Crystal & Space group & Functional & Electronic band gap at the PBE0 level [eV] \\
\hline
MgB2O4 & C2/c & PBE0 & 7.80 \\